First-principles data

Crystal; Symmetry; Functional; Magnetic moment [μB per formula unit]
LiBaGdO3; Cmcm; DFT-r2SCAN; 0.00
GaFe3Si2; P4/mmm; DFT-r2SCAN; 0.00